huanghoite (BaCe(CO₃)₂F)
functional: r2SCAN+U
energy above hull: 2 meV/atom
density: 4.87 g/cm³
observed: density 4.58 g/cm³ (huanghoite, natural mineral, Ce about half of the rare earths)

Tl2CaNpS4 (P2/m)
functional: r2SCAN+rVV10
energy above hull: 16 meV/atom
cohesive energy: 4.51 eV/atom
density: 6.44 g/cm³
formation energy with spin-orbit coupling: -1.450 eV/atom